LDA gives Co in Fd-3m a unit cell volume (24 atoms) of 251.7 Å³. PET-OMAD-S (machine-learned potential) predicts that Cd7S6Se in R3m, #160 has a unit cell volume (hexagonal axes) of 1058 Å³ and a number of formula units Z of 3. optB88-vdW predicts that scheelite SrWO4 in I41/a has a unit cell volume (24 atoms) of 358.4 Å³ and a volume per atom of 14.93 Å³. AM05 gives Zn2Ni4ZrGe in P4/mmm, #123 a unit cell volume (8 atoms) of 101.9 Å³. r²SCAN gives K3Ac2BiO6 in C2/m a unit cell volume (Z = 2) of 459.6 Å³ and a volume per atom of 19.15 Å³. r2SCAN+rVV10 predicts that HfWS3Se in P3m1, #156 has a unit cell volume of 124.3 Å³ and a number of atoms in the cell of 6. PBEsol predicts that P-AlTi3C has a unit cell volume of 71.10 Å³ and a number of atoms in the cell of 5. r²SCAN gives Pt2Er3 in C2/m, #12 a unit cell volume (Z = 4) of 472.0 Å³. PET-OMAD-S (machine-learned potential) predicts that SnLi8O6 in R-3, #148 has a unit cell volume (hexagonal axes) of 392.5 Å³ and a number of atoms in the cell of 45. N12 predicts that GaIn3Pt2 in Pn-3m, #224 has a unit cell volume of 248.3 Å³ and a number of formula units Z of 2. PET-OMat-S (machine-learned potential) predicts that SnPbSTe in R3m, #160 has a unit cell volume (hexagonal axes, Z = 3) of 359.9 Å³ and a volume per atom of 29.99 Å³. r²SCAN gives AgRbH2I4 in I222, #23 a unit cell volume (16 atoms) of 558.2 Å³ and a volume per atom of 34.88 Å³. r²SCAN gives AlCuRu2 in P4/mmm, #123 a unit cell volume of 51.62 Å³ and a number of atoms in the cell of 4. HSE06 predicts that TiCaF6 in C2/m, #12 has a unit cell volume (Z = 2) of 281.2 Å³. PBE predicts that delafossite CoPdO2 in R-3m, #166 has a unit cell volume (hexagonal axes) of 126.9 Å³ and a number of atoms in the cell of 12. HSE06 gives Cd2SeS in Pmc21, #26 a unit cell volume of 218.0 Å³ and a number of formula units Z of 2. PBEsol gives Sn3ZnMg2O6 in Fmm2, #42 a unit cell volume of 794.9 Å³, a number of formula units Z of 4 and a volume per atom of 16.56 Å³. MACE-MPA-0 (machine-learned potential) predicts that PdLaSb2 in P4/nmm, #129 has a unit cell volume (Z = 2) of 210.3 Å³ and a volume per atom of 26.28 Å³. HSE06+D3 gives C16H10ZnN4O2 in P-1 a unit cell volume of 330.6 Å³ and a number of formula units Z of 1. r2SCAN+rVV10 gives CdBaK2P2 in Pmc21, #26 a unit cell volume (Z = 2) of 339.0 Å³. SevenNet-0 (machine-learned potential) gives Li2NiCuO4 in Imma a unit cell volume (Z = 4) of 287.8 Å³ and a volume per atom of 8.995 Å³. MACE-MPA-0 (machine-learned potential) predicts that VSi in Amm2 (remark: doubtful: it relaxed to a cell whose proportions differ from the given one's by over 8%) has a unit cell volume (Z = 2) of 51.83 Å³. PET-OMat-S (machine-learned potential) predicts that Pb6Se5 in C2/m, #12 has a unit cell volume (22 atoms) of 684.6 Å³ and a volume per atom of 31.12 Å³. MACE-MPA-0+D3(BJ) (machine-learned potential) predicts that wolframite-type TaScO4 has a unit cell volume (12 atoms) of 141.1 Å³.